Simulation summary

Q: What does r2SCAN give for La₂TaMoN₅ [P2₁]?
A: The elastic constant (C13) is 43.5 GPa, the elastic constant (C22) is 162 GPa, the elastic constant (C23) is 89.9 GPa, the elastic constant (C33) is 251 GPa and the elastic constant (C44) is 79.6 GPa.

Task: estimate the r2SCAN result for La3RuIn [P21/m].
Answer: unscreened plasma energy of free electrons 2.37 eV, least unscreened plasma energy over polarisations 2.05 eV, lowest plasmon 11.48 eV, sunlight absorbed by an opaque piece 43 %, daylight through a 10 nm film 21 % and width of hyperbolic range 0.00 eV

Q: What does r2SCAN give for NaRu(CO₃)₂ [R3̄]?
A: The net moment is 0.0 μB per atom.

Q: What does r2SCAN give for MnCu₅Sn₂ [P4/mmm]?
A: The nearest neighbours (Cu–Cu) is 2.66 Å, the nearest neighbours (Cu–Sn) is 2.66 Å and the nearest neighbours (Mn–Cu) is 2.72 Å.